Simulation summary

| formula | space group | case | functional | remark | result |
|---|---|---|---|---|---|
| Sr(SCN)2 | C2/c | (111) surface, ending in S over C, from the bulk band edges | HSE06 | - | surface ionization energy 7.15 eV |
| Ca₂In₅Bi | P4/mmm | - | r²SCAN | - | bulk modulus K 43 GPa |
| 48.7Al2O3·28.3La2O3·23SiO2 glass | - | - | r²SCAN | a learned potential made the glass | total dielectric constant (electronic + ionic) 14.221 |
| SrZn2AlGe | I4mm | - | PET-OMAD-S (machine-learned potential) | without LO-TO splitting | ω_max(Γ) 317 cm^-1 |
| EuNiF5 | C2/c | - | r²SCAN+U | - | stiffness coefficient c11 177 GPa; stiffness coefficient c12 18.0 GPa; stiffness coefficient c13 56.7 GPa; stiffness coefficient c22 140 GPa; stiffness coefficient c23 64.2 GPa; stiffness coefficient c33 128 GPa |
| 4H-SiC | - | hydrogen–boron defect pair (Hᵢ–B(Si)) | HSE06 | - | magnetic moment (q = 0) 0 μ_B; magnetic moment (q = -1) 1 μ_B |
| B2 NiGa | Pm3̄m | - | r²SCAN | - | wavelength of the reflectance dip 630 nm; reflectance at the dip minimum 38 % |
| KBePO4 | Pna21 | Ga on Be's site | r²SCAN with HSE06 band edges | - | transition level (-1/+1) above E_v 4.72 eV; transition level (-1/+1) below E_c 2.49 eV |
| TbFe₂Si₂ | I4/mmm | - | r²SCAN | - | interband contribution to ε_2 at 0.5 eV 41; interband contribution to ε_2 at 0.75 eV 32; interband contribution to ε_2 at 1 eV 26; interband contribution to ε_2 at 1.25 eV 23; interband contribution to ε_2 at 1.5 eV 20; interband contribution to ε_2 at 2 eV 15 |
| Fe₅Ga | C2/m | - | r²SCAN | - | magnetization M 2.10 μB per atom |
| copper indium sulfide (110)/aluminum arsenide (110) | - | - | r²SCAN+rVV10 | - | ideal work of separation (W_sep) 1.64 J/m^2; shortest film–substrate distance 2.30 Å; interface dipole barrier -0.0136 eV |
| Pd2MnSn | Fm-3m | - | HSEsol | - | formation energy from the elements -0.75 eV atom⁻¹ |